First-principles data

compound, functional, spacing [Å]
Co(0001) on MgF2(101) (rutile structure), r2SCAN+rVV10, 2.26